GaHf2SbO8 (Immm) / DFT (r2SCAN) / calculated least direct gap: 2.76 eV